r²SCAN+rVV10 gives a bcc W(110)/La₂Hf₂O₇(110) stack a minimum interfacial distance of 1.88 Å and an interfacial dipole energy of 2.03 eV.
r²SCAN+U gives As₂MnO₄ (space group P4₂/mbc) a ΔEf of -1.57 eV/atom.
r²SCAN+rVV10 gives AgCs₂I₆Y (space group Fm3̄m) a highest NQR transition frequency for I of 109 MHz.
When Ge (Fd-3m) is measured, the C44 is 68 GPa (diamond, 300 K). r²SCANh predicts that diamond-cubic Ge (space group Fd-3m) has an elastic tensor component C33 of 132 GPa, an elastic tensor component C44 of 71.1 GPa and an elastic tensor component C66 of 71.1 GPa.
HSE06 gives C₂HfSc (space group P6₃/mmc) a calculated energy gap of 0.00 eV.
r²SCAN+rVV10 predicts that C₁₅H₁₈ClNO (space group P1̄) has a conduction-band density-of-states effective mass of 4.9 m_e, a Nc at 300 K of 2.7e+20 cm⁻³, an energy separation between the two lowest conduction bands of 0.00 eV, a hole effective mass mp* of 17 m_e, a valence band DOS mass of 8.7 m_e and a hole effective density of states (Nv) at 300 K of 6.4e+20 cm⁻³.
r²SCAN+rVV10 with dielectric-dependent hybrid r²SCAN band edges predicts that I-42d ZnSiAs2(101) on I-42d AgGaS2(101) (remark: this method missed its lab check) has a valence band lineup (ZnSiAs₂ measured from AgGaS₂) of 0.82 eV.
r²SCAN gives sodium thioarsenite (space group P2₁3) a conduction-band Fröhlich electron–phonon coupling constant of 6.31 and a mean longitudinal optical phonon energy of 28 meV.
r²SCAN+rVV10 gives CdCl₅LiTl₂ (space group Cmc2₁) an average atomic basin volume of lithium from Bader analysis of 3.6 Å³, an average atomic basin volume of thallium from Bader analysis of 29.7 Å³, an average atomic basin volume of cadmium from Bader analysis of 16.1 Å³ and an average atomic basin volume of chlorine from Bader analysis of 30.8 Å³.
LAK predicts that thenardite-type cadmium orthosilicate has a rigidity modulus μ of the isotropic aggregate of 44.5 GPa, a Young's modulus (isotropic average) of 119 GPa, a Poisson's ratio of a randomly oriented polycrystal of 0.344, an elastic tensor component C11 of 194 GPa, an elastic tensor component C12 of 70.3 GPa and an elastic tensor component C13 of 133 GPa.
r²SCAN+rVV10 gives Cl₈Cu₂NaNp (space group P1̄) a hole effective density of states (Nv) at 300 K of 1.5e+20 cm⁻³, an energy offset ΔE to the next same-spin valence band of 0.15 eV and an energy separation between the spin-up and spin-down valence-band maxima of 0.55 eV.
r²SCAN+SOC predicts that NTiZr₂ (space group Immm) has a DOS within ~0.2 eV of EF of 0.651 states/eV per atom and an average vF of 3.141 10⁵ m/s.
r²SCAN+rVV10 predicts that C5H10N2O (space group Cc) has a conduction-band density-of-states effective mass of 4.4 m_e, a Nc at 300 K of 2.3e+20 cm⁻³, an energy separation between the two lowest conduction bands of 0.00 eV, a hole effective mass mp* of 4.3 m_e, a valence band DOS mass of 9.4 m_e and a hole effective density of states (Nv) at 300 K of 7.2e+20 cm⁻³.
r²SCAN predicts that AsLiSSe (space group Pm) has a volume per atom of 20.9 Å^3/atom.
PBEsol gives B₃Fe₅ (space group I4/mcm) a current-weighted average electron MFP ⟨ℓ⟩ at 300 K of 3.0 nm and a current polarization (j_maj − j_min)/(j_maj + j_min) of 22 %.
r²SCAN predicts that C₂KO₆Pr (space group C2/c) has a conduction-band density-of-states effective mass of 1.6 m_e, a Nc at 300 K of 5.2e+19 cm⁻³, an energy separation between the two lowest conduction bands of 0.24 eV, a hole effective mass mp* of 5.2 m_e, a valence band DOS mass of 6.7 m_e and a hole effective density of states (Nv) at 300 K of 4.3e+20 cm⁻³.
r²SCAN predicts that AgInLaMg (space group F4̄3m) has an ωp of 4.67 eV, an RMS Fermi velocity of 7.22 ×10⁵ m/s and a ρλ of 16.5 ×10⁻¹⁶ Ω m².
r²SCAN gives CMn₄V₄ (space group P4/mmm) a ΔEf of -0.26 eV/atom.
r²SCAN+U gives Ba₄FeO₁₂Sb₂Sr (space group I4/mmm) a net spin moment of 0.30 μB per atom.
r²SCAN+rVV10 gives C8H10Br3Cu2NO2 (space group P-1) a N 2p PDOS per atom integrated over occupied states of 2.4, an occupied N 2p band centre relative to the VBM of -7.95 eV, a H 1s PDOS per atom integrated over occupied states of 0.6, an occupied H 1s band centre relative to the VBM of -7.43 eV, a Cu 3d PDOS per atom integrated over occupied states of 9.8 and an occupied Cu 3d band centre relative to the VBM of -1.38 eV.
r²SCAN gives V4Fe5Ga (space group P4/mmm) a 11 component of the elastic stiffness tensor in Voigt notation of 207 GPa, a 12 component of the elastic stiffness tensor in Voigt notation of 52.3 GPa, a 13 component of the elastic stiffness tensor in Voigt notation of 66.5 GPa, a 33 component of the elastic stiffness tensor in Voigt notation of 249 GPa, a 44 component of the elastic stiffness tensor in Voigt notation of 98.3 GPa and a 66 component of the elastic stiffness tensor in Voigt notation of 110 GPa.
Measurements on CsErTe3Zn (Cmcm) find a density of 5.916 g/cm³ (orthorhombic, 153 K, calculated from X-ray cell). r²SCAN+rVV10 predicts that CsErTe₃Zn (space group Cmcm) (remark: 4f levels left out) has an energy above the hull (EAH) of 0.0 meV atom⁻¹, a ρ of 5.91 g/cc and an E_form (SOC) of -1.285 eV/atom.
PBEsol + SOC gives SrAu5 (space group P6/mmm) a phonon energy at which the cumulative resistivity at 77 K reaches 50% of its total of 6.3 meV.
r²SCAN+rVV10 with HSE06 band edges gives the point defect F(S) in molybdenum sulfide selenide (space group P3̄m1) a ZPL position for electron capture by a center of charge +1 of 0.77 eV, a structural relaxation energy after a defect of charge +1 captures an electron of 0.23 eV, an average vibrational quantum for electron capture by a centre of charge +1 of 20 meV, a lower-bound Huang-Rhys factor for capture of an electron by the defect with charge +1 of 11.8, a classical barrier for nonradiative electron capture in the +1 charge state of 0.30 eV and an emission peak energy for radiative electron capture in charge state +1 of 0.53 eV.
DD-RSH-CAM predicts that Te vacancy in LaSb3Te6 (space group P21/m) (site 2e at 0.13 0.25 0.48) (remark: further charges may be stable) has a (2+/0) defect level above the top of the valence band of 0.38 eV and a (2+/0) defect level below the bottom of the conduction band of 0.37 eV.
r²SCAN+rVV10 with HSE06 band edges predicts that CaMg₂N₂(0001) on ZrGeO₄(112) has a valence band lineup (CaMg₂N₂ measured from ZrGeO₄) of 2.51 eV and a conduction band lineup (CaMg₂N₂ measured from ZrGeO₄) of -0.01 eV.
r²SCAN predicts that GaIr₂Nb₂Sb (space group I4̄2d) (300 K) has an a-axis lattice thermal conductivity of a single 100 nm grain of 10 W/m-K, a lattice thermal conductivity along the b axis within a single 100 nm grain of 10 W/m-K and a κL along c in a single 100 nm grain of 8.7 W/m-K.
AM05 predicts that the H₄PdRb₂ (100) surface (space group P4₂/mnm) (5.8 Å thick layer) (remark: doubtful: it includes the strain energy of another functional's geometry) has a γ_surf of 0.18 J/m².
PBEsol+DMFT at 600 K with a fixed double counting predicts that CoGePd (space group P4/nmm) has a DMFT magnetic-ion character of the band-edge states (lesser of the two edge values, 0 if there is no gap or a broad band defines it) of 0.00 %.
r²SCAN gives Ir₂Zn (space group Cm) (remark: metallic, and in good metals electrons carry most of the heat) a ratio of bulk to shear moduli (K/G) of 2.31, a P-wave velocity VP of 4.92 km s⁻¹, a sound velocity vT (shear mode) of 2.58 km s⁻¹, a vm of 2.88 km s⁻¹, a characteristic Debye temperature Θ of 356 K and a κL,min of 0.97 W/m-K.
sX-LDA predicts that AsGa₂O₇PSr (space group R3) has a calculated energy gap of 4.52 eV.
r²SCAN gives ZrPd9Ga2 (space group P4/mmm) an average atomic basin volume of zirconium from Bader analysis of 12.2 Å³, an average atomic basin volume of palladium from Bader analysis of 16.1 Å³ and an average atomic basin volume of gallium from Bader analysis of 12.2 Å³.